DFT results

1. Ca3Zn2Ga in #123: r²SCAN interband ε2 at 0.5 eV 65, interband ε2 at 0.75 eV 30, interband ε2 at 1 eV 13, interband ε2 at 1.25 eV 8.7, interband ε2 at 1.5 eV 8.0, interband ε2 at 2 eV 9.1
2. MgHfAgAu in #216: r²SCAN interband ε2 at 0.5 eV 39, interband ε2 at 0.75 eV 48, interband ε2 at 1 eV 36, interband ε2 at 1.25 eV 29, interband ε2 at 1.5 eV 16, interband ε2 at 2 eV 9.1
3. Ca2Ir4ZnSi3 in #115: r²SCAN interband ε2 at 0.5 eV 56, interband ε2 at 0.75 eV 49, interband ε2 at 1 eV 31, interband ε2 at 1.25 eV 31, interband ε2 at 1.5 eV 23, interband ε2 at 2 eV 19
4. ZrCu6Ga6 in #71: r²SCAN interband ε2 at 0.5 eV 73, interband ε2 at 0.75 eV 43, interband ε2 at 1 eV 35, interband ε2 at 1.25 eV 29, interband ε2 at 1.5 eV 28, interband ε2 at 2 eV 22
5. Sc2HfIr3 in #123: r²SCAN interband ε2 at 0.5 eV 35, interband ε2 at 0.75 eV 35, interband ε2 at 1 eV 30, interband ε2 at 1.25 eV 29, interband ε2 at 1.5 eV 29, interband ε2 at 2 eV 14
6. MnFeZn2 in #65: r²SCAN interband ε2 at 3 eV 11, interband ε2 at 5 eV 7.6
7. ZrFePt2 in #123: r²SCAN interband ε2 at 3 eV 21, interband ε2 at 5 eV 9.9
8. α-ThSi2-type YbSi2: r²SCAN interband ε2 at 0.5 eV 67, interband ε2 at 0.75 eV 50, interband ε2 at 1 eV 44, interband ε2 at 1.25 eV 33, interband ε2 at 1.5 eV 30, interband ε2 at 2 eV 20